Calculated properties

We ran r2SCAN+D3(BJ) on Mo<sub>3</sub>NbSe<sub>6</sub>Te<sub>2</sub> (P3m1) ((0001) plane strained biaxially by -0.8%) and found that its strain normal to the (0001) plane is 0.362 %.